Computed values

When orthorhombic Au3Mn2Si (Cmcm) is calculated with DFT-r2SCAN, the max. atomic moment is 4.20 Bohr magnetons, the net magnetization is 0.98 T, the spin polarization ratio at the Fermi energy (absolute value) is 10 % and the energetic preference for ferromagnetism over the lowest-lying alternative ordering is 7 meV per magnetic atom.